Simulation summary

With DFT (r2SCAN), we obtain for FeNi2Zn in No. 123 a site-projected magnetic moment of Fe of 3.05 μB, a site-projected magnetic moment of Ni of 0.53 μB and a site-projected magnetic moment of Zn of -0.03 μB. Calculations on Sc4TiAl3 in P4/mmm with DFT (r2SCAN) yield a site-projected magnetic moment of Sc of 0.22 μB and a site-projected magnetic moment of Ti of 1.76 μB. With r2SCAN+U, we obtain for CrO4Ti in No. 12 a site-projected magnetic moment of Cr of 1.64 μB and a site-projected magnetic moment of Ti of 0.06 μB. Calculations on CoFe2V in No. 225 with DFT (r2SCAN) yield a site-projected magnetic moment of V of -1.49 μB, a site-projected magnetic moment of Fe of 2.87 μB and a site-projected magnetic moment of Co of 1.94 μB. With r2SCAN+rVV10, we obtain for C14H13ClCuN2O6 in No. 2 a site-projected magnetic moment of Cu of 0.64 μB and a site-projected magnetic moment of Cl of 0.09 μB. With DFT (r2SCAN), we obtain for L21 Au2InMn a site-projected magnetic moment of Mn of 4.27 μB and a site-projected magnetic moment of In of -0.03 μB. With DFT (r2SCAN), we obtain for Cu2Hf3Ni in No. 65 a site-projected magnetic moment of Cu of 0.04 μB. With DFT (r2SCAN), we obtain for Al9Ni3Sc2 in No. 15 a site-projected magnetic moment of Sc of 0.13 μB. With DFT (r2SCAN), we obtain for MnRu3Y2 in No. 166 a site-projected magnetic moment of Y of -0.05 μB, a site-projected magnetic moment of Mn of 3.59 μB and a site-projected magnetic moment of Ru of -0.35 μB. Calculations on Cu3FeSe4 in No. 215 with DFT (r2SCAN) yield a site-projected magnetic moment of Cu of -0.07 μB and a site-projected magnetic moment of Fe of 3.09 μB. Calculations on Ce3NaRb4Se8 in No. 166 with r2SCAN+rVV10 yield a site-projected magnetic moment of Ce of 0.42 μB. Calculations on Na2CePuBr8 in P2/m with r2SCAN+U yield a site-projected magnetic moment of Ce of 1.01 μB and a site-projected magnetic moment of Pu of 4.80 μB. Calculations on Pu4Cl5F4 in I4/m with r2SCAN+U yield a site-projected magnetic moment of Pu of 5.01 μB. Calculations on O6PbPuTi in No. 163 with DFT (r2SCAN) yield a site-projected magnetic moment of Pu of 2.05 μB and a site-projected magnetic moment of O of -0.07 μB. With DFT (r2SCAN), we obtain for CoRh5Sc6 in No. 65 a site-projected magnetic moment of Co of 1.32 μB. With r2SCAN+U, we obtain for Cu5FeO8 in No. 216 a site-projected magnetic moment of Fe of -3.71 μB. With r2SCAN+rVV10, we obtain for C10H8N4O6V in P21 a site-projected magnetic moment of V of 0.62 μB. Calculations on Br8Ge2KPu in No. 2 with r2SCAN+rVV10 yield a site-projected magnetic moment of Pu of 4.80 μB. Calculations on Co4GaGeTi2 in No. 166 with DFT (r2SCAN) yield a site-projected magnetic moment of Ti of -0.27 μB. With r2SCAN+rVV10, we obtain for Ag(BF4)2 in C2/m a site-projected magnetic moment of Ag of 0.61 μB. With DFT (r2SCAN), we obtain for Hf4CuGe in I422 a site-projected magnetic moment of Hf of 0.06 μB and a site-projected magnetic moment of Cu of 0.04 μB. With DFT (r2SCAN), we obtain for Ag2Ir2O7 in No. 227 a site-projected magnetic moment of Ag of 0.03 μB and a site-projected magnetic moment of Ir of 0.13 μB. Calculations on MnNa4O4 in No. 2 with r2SCAN+U yield a site-projected magnetic moment of Mn of 2.38 μB. Calculations on NpPb2S5Zn in No. 36 with DFT (r2SCAN) yield a site-projected magnetic moment of Np of 2.94 μB. Calculations on Cr3Li2O8W in No. 9 with r2SCAN+U yield a site-projected magnetic moment of W of 0.45 μB. Calculations on Tl3NpF7 in Cm with r2SCAN+U yield a site-projected magnetic moment of Np of 2.58 μB. Calculations on Cr2NiO8Pb in No. 164 with r2SCAN+U yield a site-projected magnetic moment of Ni of 1.69 μB and a site-projected magnetic moment of Cr of 0.05 μB. Calculations on O8RbS2V in No. 147 with r2SCAN+U yield a site-projected magnetic moment of V of 1.58 μB. Calculations on AgCuO4Ru in No. 74 with DFT (r2SCAN) yield a site-projected magnetic moment of Ag of 0.08 μB, a site-projected magnetic moment of Cu of -0.46 μB and a site-projected magnetic moment of Ru of 1.43 μB. With r2SCAN+U, we obtain for Na4CuPoO6 in C2/c a site-projected magnetic moment of Cu of 0.66 μB. With DFT (r2SCAN), we obtain for Ca4N8Pu3Ti in No. 166 a site-projected magnetic moment of Pu of 3.66 μB and a site-projected magnetic moment of Ti of 0.14 μB. Calculations on K4NpPu3S8 in No. 166 with r2SCAN+rVV10 yield a site-projected magnetic moment of Np of 3.64 μB and a site-projected magnetic moment of Pu of 4.77 μB.